{"formula": "InScMnBr6", "sg": "P312, No. 149", "xc": "r2SCAN+U+rVV10", "energy above the ground-state hull [meV per atom]": 32, "ρ [g/cm³]": 4.02}